Simulation summary

| crystal | functional | cell volume (Z = 1) [Å³] |
|---|---|---|
| B2 RuTi | PBEsol | 28.21 |